Crystal, Symmetry, Case, Method, Remark, Result, experiment
FeSbO4, Cmmm, -, r²SCAN+U, -, energy above hull 0.0 meV/atom; density 6.01 g/cm³; formation energy with spin-orbit coupling -1.682 eV/atom, "FeSbO4 (rutile, P42/mnm): density = 6 g/cm³ (powder)"
cubic HfO2 (110) (distorted by relaxation)/fcc Cu (110), -, -, r²SCAN+rVV10, this method missed its lab check, static permittivity of the film's bulk crystal along the normal 31.9; electronic permittivity of the film's bulk crystal along the normal 4.93, -
LaPd3Se4, Pm-3n, -, r2SCAN meta-GGA, -, net magnetic moment 0.0 μB per atom, -
Cs3Ce3SnS8, R-3m, -, r²SCAN+rVV10, -, spin polarisation of current -42 %, -
Fr2RbBiBr6, P21/c, -, r²SCAN+rVV10, -, field gradient Vzz (Bi) -2.54 ×10²¹ V/m²; field gradient's asymmetry (Bi) 0.60; quadrupole coupling size (Bi) 25.9 MHz; highest NQR line (Bi) 4.19 MHz, -
K2PbP4O12, I-4, -, HSE06 hybrid DFT, -, computed band gap 6.7 eV, -
Na2HfSi2O7, P-1, -, r2SCAN meta-GGA, -, net magnetic moment 0.0 μB per atom, -
ordered Sr0.25Ca1.75Ni, P1, "+4.5% (100) biaxial strain, out-of-plane dimension fixed", GGA-PBEsol, -, "density of states within about 0.4 eV of the Fermi level 0.864 states/eV per atom; energy relative to the unstrained cell 18.80 meV/atom; mean in-plane stress, positive in tension 2.050 GPa", -
ordered Sr0.5Ca0.5F2, P4/mmm, -, r2SCAN meta-GGA, -, mean Bader basin volume (Sr) 15.9 Å³; mean Bader basin volume (Ca) 11.7 Å³; mean Bader basin volume (F) 15.2 Å³, -
β-LiRhO2, -, electrons, r²SCAN with spin–orbit coupling, -, Seebeck coefficient at 900 K (doping 1e+18 per cm³) -797 μV/K; Seebeck coefficient at 900 K (doping 1e+19 per cm³) -599 μV/K; Seebeck coefficient at 900 K (doping 1e+20 per cm³) -401 μV/K; Seebeck coefficient at 900 K (doping 1e+21 per cm³) -208 μV/K, -
Ni2CuZn6, P-3m1, -, r2SCAN meta-GGA, -, unscreened plasma energy of free electrons 7.44 eV; least unscreened plasma energy over polarisations 7.25 eV; lowest plasmon 13.22 eV; plasmonic quality −ε1/ε2 at 633 nm 0.33; sunlight absorbed by an opaque piece 31 %; daylight through a 10 nm film 36 %, -
Ca3SiN3F, C2/c, holes, r²SCAN with spin–orbit coupling, -, highest power factor over relaxation time (900 K) 12 ×10¹⁰ W/(m K² s), -